Computed values

compound & symmetry & method & remark & result & lab value \\
\hline
ZrRuGe & P4/nmm & DFT-r2SCAN & - & net moment 0.00 μB per atom & - \\
CuNbBr$_3$Cl$_3$ & R3 & DFT-HSE06 & - & calculated band gap 1.49 eV & - \\
B$_4$NPAs$_2$ & R3m & DFT-PBEsol & - & volume 11.2 Å³ per atom & - \\
NaAg$_2$TaS$_4$ & I$\bar{4}$2m & r2SCAN+rVV10 & - & volume 24.1 Å³ per atom & - \\
W$_3$Ru & P2/m & DFT-PBE & - & density of states within about 0.2 eV of the Fermi level 0.881 states/eV per atom; mean Fermi velocity 4.380 10⁵ m/s & - \\
CsSeO$_3$ & Cc & r2SCAN+rVV10 & - & net moment 0.00 μB per atom & - \\
CuIr$_3$ & Pm$\bar{3}$m & RPBE & doubtful: it includes the strain energy of another functional's geometry & energy of formation 0.24 eV per atom & - \\
LiGdS2 & R-3m & DFT-PBE & - & energy of formation -1.85 eV per atom & - \\
antifluorite Mg2Sn & Fm-3m & DFT (LDA) & - & lowest optical phonon at the zone centre (negative if imaginary) 196.1 cm⁻¹ & - \\
ScTa$_2$C$_2$N & P4/nmm & r2SCAN+rVV10 & - & energy of formation -1.23 eV per atom & - \\
AgP$_3$ & I$\bar{4}$2d & DFT-r2SCAN & - & volume 19.5 Å³ per atom & - \\
zinc-blende GaAs & F-43m & GW (G0W0 from PBE) & - & calculated band gap 1.31 eV & band gap = 1.42 eV (300 K, bulk) \\